r²SCAN+rVV10 predicts that Pt (001) on a Sr-ended SrHfO₃ (101) substrate has an interfacial distance of 2.41 Å.